DFT results

compound, space group, functional, remark, result
Nb3Cr5, #65, PBEsol, -, unit-cell volume 216.8 Å³; number of atoms in the cell 16
PdCuIn, #156, PBE, -, unit-cell volume (Z = 1) 48.96 Å³
cotunnite-type PbBr2, Pnma, r2SCAN, -, unit-cell volume 378.7 Å³; number of atoms in the cell 12
Si2Te3, #12, r2SCAN+rVV10, -, unit-cell volume 688.0 Å³; number of formula units Z 4; volume per atom 34.40 Å³
Ba2GaO4, #139, r2SCAN+D4, -, unit-cell volume (Z = 2) 212.2 Å³
FeCo4Pt6Zn, #25, HSE06, doubtful: the cell isn't fully relaxed, unit-cell volume 170.6 Å³; number of atoms in the cell 12
PdSnSb2, #65, r2SCAN, -, unit-cell volume (8 atoms) 197.0 Å³
HgSn2Se3, #15, r2SCAN+rVV10, -, unit-cell volume 651.4 Å³; number of formula units Z 4
MgTiNi4, #216, MACE-MPA-0 (machine-learned potential), -, unit-cell volume 305.9 Å³; number of formula units Z 4
H8Mn3P2O12, #14, CHGNet 0.3.0 (machine-learned potential), not the ground state, unit-cell volume 481.7 Å³; number of formula units Z 2
Ga4As3Sb, #25, GFN1-xTB (tight binding), -, unit-cell volume 202.3 Å³; number of formula units Z 1
Mg7Pd2Ga2, #12, r2SCAN, -, unit-cell volume (22 atoms) 402.8 Å³
In3S4, R-3m, SCAN+rVV10, -, unit-cell volume (hexagonal axes) 469.0 Å³; number of atoms in the cell 21; volume per atom 22.33 Å³
SnGe3Se8, #5, MACE-MPA-0 (machine-learned potential), -, unit-cell volume (24 atoms) 717.3 Å³
TiTaNbCo9, #99, PBE, -, unit-cell volume (12 atoms) 141.4 Å³
InAl4As4Sb, #119, MS-PBEl, -, unit-cell volume 513.5 Å³; number of formula units Z 2
Hf2TaN, #65, PBEsol, -, unit-cell volume (8 atoms) 126.9 Å³
Mg2CdZnSe4, #38, MACE-MPA-0 (machine-learned potential), -, unit-cell volume 432.0 Å³; number of formula units Z 2
ScTaH2, #47, PET-MAD-S 1.6 (machine-learned potential), -, unit-cell volume 45.17 Å³; number of atoms in the cell 4; volume per atom 11.29 Å³
Ta2Ru3, #139, r2SCAN, -, unit-cell volume 156.1 Å³; number of atoms in the cell 10; volume per atom 15.61 Å³
Ge3Si, #160, MACE-MPA-0 (machine-learned potential), -, unit-cell volume (hexagonal axes) 269.8 Å³; number of formula units Z 3
NaYS2, #166, HSE06, -, "unit-cell volume (hexagonal axes, Z = 3) 271.7 Å³"
NaCrNbS4, P2/m, PET-OMat-S (machine-learned potential), -, unit-cell volume (Z = 1) 146.1 Å³
NiPd, #164, PET-OMat-S (machine-learned potential), -, unit-cell volume (Z = 2) 53.12 Å³; volume per atom 13.28 Å³